Computed values

## Ba<sub>5</sub>Au<sub>2</sub>N<sub>2</sub> (C2/m)
r2SCAN+rVV10 results
maximum ρλ over the transport axes: 87.2 ×10⁻¹⁶ Ω m²

## V<sub>4</sub>CoRh<sub>4</sub> (I4/mmm)
r²SCAN results
Drude plasma energy ħΩ_p: 3.08 eV
root-mean-square Fermi velocity: 2.31 ×10⁵ m/s
λ × ρ<sub>0</sub>: 13.3 ×10⁻¹⁶ Ω m²
plasma frequency along the direction where it is lowest: 2.82 eV
ω<sub>p</sub>,max: 3.54 eV
product of bulk resistivity and mean free path (ρ<sub>0λ</sub>) along the optimal axis: 10.4 ×10⁻¹⁶ Ω m²